Simulation summary

Q: What does HSE give for Hg2 Mo2 O9 Te1 (P2_1/c)?
A: The calculated energy band gap is 2.93 eV.

Q: What does r²SCAN give for intermetallic Sr2RhIr2 (Immm)?
A: The calculated energy band gap is 0.00 eV.

Q: What does MS2 give for rock-salt DyAs (remark: 4f levels left out)?
A: The calculated energy band gap is 0.00 eV.

Q: What does r²SCAN+rVV10 give for ordered Ba0.75Sr0.25O2 (P2/c)?
A: The calculated energy band gap is 2.71 eV.

Task: estimate the HSE06+D3(BJ) result for O5 Sc2 Se1 (Aem2).
Answer: calculated energy band gap 5.06 eV

Q: What does r²SCAN give for intermetallic RhInGa3 (P1)?
A: The calculated energy band gap is 0.00 eV.

Task: estimate the GGA-PBEsol result for WAs2 (P-6m2).
Answer: calculated energy band gap 0.00 eV

Q: What does G0W0 with spin-orbit coupling give for As4 Cd1 In4 S1 (R3m)?
A: The calculated energy band gap is 0.28 eV.